Simulation summary

* AgHfPO₅ in C2/c: r2SCAN meta-GGA length of lattice vector a 7.110 Å, b lattice parameter 8.709 Å, c-axis length 7.605 Å, crystal density 6.292 g/cm³, mean distance to the closest neighbouring atom 1.740 Å, interaxial angle β in the conventional cell 117.0 deg
* AgCu2PuCl8 in P-1: r²SCAN+rVV10 effective DOS N_v (T = 300 K) 4.1e+20 cm^-3, ΔE to next VB (same spin) 0.00 eV, energy separation between the spin-up and spin-down valence-band maxima 0.09 eV
* GeTe₂ in Pbcn, under +2.25% shear between [100] and [001]: DFT (PBEsol) lowest ω_opt(Γ) (< 0 if imaginary) 16.47 cm⁻¹
* K₃FeO₃ in C2/m: r²SCAN+U second-order elastic constant C11 91.3 GPa, second-order elastic constant C12 20.4 GPa, second-order elastic constant C13 46.3 GPa, second-order elastic constant C22 62.9 GPa, second-order elastic constant C23 25.0 GPa, second-order elastic constant C33 63.5 GPa
* La2IrSn4 in Amm2: r2SCAN meta-GGA average Bader volume of La 24.1 Å3, average Bader volume of Ir 26.0 Å3, average Bader volume of Sn 29.0 Å3
* double perovskite Ca₃TeO₆: r2SCAN meta-GGA magnetic moment per atom 0.0 μB/atom
* MnHf₃Se₆ in R3̄: r2SCAN meta-GGA density of states at the Fermi energy including spin-orbit interaction 0.30 per eV per atom
* La₃Ru₂Ga₃ in C2/m: r2SCAN meta-GGA cell volume per atom 23 Å3/atom
* Hg₂Be₃S₄Se in I4̄m2: r2SCAN meta-GGA heat of formation -0.7 eV/atom
* GeBr₂F₁₀(011) surface in P2₁/c, terminated by F (out of 3 F), with F, Br, F, F, 2 F (out of 3 F) and BrF beneath: r²SCAN+rVV10 theoretical E_g(surface) 3.56 eV
* TiTaIrPtGe2 in Pmc21: r2SCAN meta-GGA (remark: without scattering by electrons; metallic, and in good metals electrons carry most of the heat; the lattice part leaves out scattering by electrons, so may be too high) phononic thermal conductivity κ_ph parallel to the crystallographic a axis at room temperature from the BTE at the r2SCAN level 4.92 W/mK, κ_ph(300 K) parallel to b from the Peierls–Boltzmann equation at the r²SCAN level 4.91 W/mK, lattice thermal conductivity κ_L in the c direction at room temperature from the phonon BTE with the r2SCAN functional 5.35 W/mK, mean κ_lat at room temperature with no phonon–isotope scattering (r2SCAN phonon BTE) 5.10 W/mK, phonon thermal conductivity κ_ph in the direction where it is highest, from the Boltzmann equation with r2SCAN at room temperature 5.35 W/mK
* Pd₄CuAu₃ in I4/mmm: r2SCAN meta-GGA density of states at the Fermi energy including spin-orbit interaction 0.53 per eV per atom
* CrO(SeO₄) in P1̄: r²SCAN shifted to the HSE06 gap photon energy at which the direct absorption coefficient reaches 10 μm⁻¹ 1.15 eV, η_max of an ideal 0.5 μm thick solar cell (direct transitions only) 31.7 %
* SrAl3Ge2 in R-3m: r2SCAN meta-GGA heat of formation -0.4 eV/atom
* MgBe2O3 in Cmc21: HSE06 hybrid DFT theoretical E_g (direct) 7.25 eV, crystal density 3.07 g/cm³, energy relative to the most stable decomposition products 49 meV atom⁻¹
* CsErCdTe₃ in Cmcm: r2SCAN meta-GGA (remark: 4f levels left out) phonon-induced slope of E_g(T) at room temperature without thermal expansion -0.35 meV/K, band gap ZPR at fixed lattice parameters -72 meV, constant-volume vibrational band-gap renormalisation at room temperature -154 meV
* LaAlTeO₆ in P3̄1c: r²SCAN+U ΔSCF, scaled to measurement estimated lowest 4f→5d absorption energy of Ce³⁺ 3.62 eV
* C₁₂H₁₀CuN₄O₄ in P2₁/c: r²SCAN+rVV10 magnetic moment per atom 0.0 μB/atom
* Mg2CuIn in I4/mmm: r2SCAN meta-GGA electron occupation of the 3d subshell per copper atom 9.8, normalized first moment of the occupied Cu 3d projected density of states about E_F -3.04 eV, electron occupation of the 5s subshell per indium atom 1.6, normalized first moment of the occupied In 5s projected density of states about E_F -5.93 eV, electron occupation of the 5p subshell per indium atom 3.4, normalized first moment of the occupied In 5p projected density of states about E_F -2.87 eV
* Mg₃Zr₄(0001) surface in P6₃/m, d_slab = 9.9 Å: HSE06 hybrid DFT (remark: doubtful: it includes the strain energy of another functional's geometry) E_surf 1.3 J m-2
* hafnium triselenide/platinum ditelluride heterobilayer: r²SCAN+rVV10 (remark: unreliable, as it has next to no gap) adhesion energy 16.35 meV/Å^2, interlayer separation 3.605 Å, interface dipole 0.163 eV
* BTe in R3̄m: DFT-LDA theoretical lowest direct band-gap energy E_dir 2.368 eV
* ScPt₅P in P4/mmm: revTPSS theoretical VBM–CBM gap 0.0 eV
* C₈H₄ClN₂OTl(011) surface in P2₁/c, terminated by N (out of ON), with half a layer of C, TlCl, O, O (out of ON) and C beneath, from the bulk band edges: r²SCAN+rVV10 E_vac − E_VBM 5.2 eV